Simulation summary

At the optB88-vdW level, Sc2PN (space group R-3m) shows a formation enthalpy of -1.72 eV per atom.

According to r2SCAN, Cu5Pd6Ge (space group Cmmm) has an unscreened plasma energy of the conduction electrons of 4.52 eV, a lowest principal unscreened plasma frequency of 4.34 eV, a quasi-static Q_LSPR (−ε_1/ε_2) at 633 nm of 0.52, a solar absorptance α_s (opaque) of 36 %, a visible light transmittance of a 10 nm film of 28 % and a width of the photon-energy range with hyperbolic dispersion of 0.00 eV.